* Ag3TaTe2Se2 in Cmm2: r2SCAN refractive indices for light polarised (along a) 2.473, refractive indices for light polarised (along b) 2.454, refractive indices for light polarised (along c) 2.410